Simulation summary

- KCaSbI$_{6}$ (P312, No. 149): r2SCAN+rVV10 3p-projected electron count per K site in the occupied bands 6.0, occupied K 3p band centre relative to the VBM -12.93 eV, 5s-projected electron count per Sb site in the occupied bands 2.0, occupied Sb 5s band centre relative to the VBM -7.88 eV, 5p-projected electron count per Sb site in the occupied bands 2.4, 5p-projected electron count per I site in the occupied bands 5.5
- Al$_{3}$Sb/a-Al$_{2}$O$_{3}$ interface: r2SCAN with HSE06 band edges (remark: a learned potential made the glass; doubtful) p-type barrier height 4.596 eV